the strontium zinc oxide SrZn2O3 (space group Immm, No. 71) was studied in a thermal average over PBEsol's bands (fitted to HSE06's), where its electrons' conductivity mass on HSE06's bands equals 0.318 mₑ and its holes' conductivity mass on HSE06's bands equals 1.127 mₑ. the bismuth magnesium gallium oxide BiMg2GaO6 (space group R3, No. 146) (carriers: electrons) was studied in a thermal average over PBEsol's bands (fitted to HSE06's), where its electrons' conductivity mass on HSE06's bands equals 0.417 mₑ. LiNbIrGa intermetallic (space group F-43m, No. 216) (carriers: electrons) was studied in a thermal average over PBEsol's bands (fitted to HSE06's, with spin-orbit coupling), where its electrons' conductivity mass on HSE06's bands equals 0.355 mₑ.